Computed values

HSEsol run on KLaS2 (space group R-3m) finished: magnetic moment per formula unit = 0.00 μB
DFT (r2SCAN) run on Rb2(N3)Br (space group I4/mcm, No. 140) finished: magnetic moment per formula unit = 0.00 μB
DFT (r2SCAN) run on BeAl2SiN4 (space group Pc, No. 7) finished: magnetic moment per formula unit = 0.00 μB
r²SCAN+rVV10 run on BaSrHf2O6 (space group I-42m, No. 121) finished: magnetic moment per formula unit = 0.00 μB
DFT-PBEsol run on AuCoPd2As2 (space group P-4m2, No. 115) (remark: another spin order may be lower) finished: magnetic moment per formula unit = 1.33 μB
MS-PBEl run on MnNiS4 (space group C2/m, No. 12) (remark: other calculations of this phase find no net moment) finished: magnetic moment per formula unit = 2.8 μB
PBE+D3(BJ) run on VPtS2Se2 (space group P-3m1) (remark: another spin order may be lower) finished: magnetic moment per formula unit = 1.27 μB
DFT (r2SCAN) run on CuAlSn2As4 (space group I-4, No. 82) finished: magnetic moment per formula unit = 0.00 μB